First-principles data

At the r²SCAN level, hexagonal Ca2RuAl3 [P63/mmc] shows a real relative permittivity (n² − k²) at 633 nm of 1.4 and an imaginary part of the dielectric function at 633 nm of 20.
According to r²SCAN, hexagonal Ca2Pd6P3 [P-62m] has a real relative permittivity (n² − k²) at 633 nm of -0.28 and an imaginary part of the dielectric function at 633 nm of 18.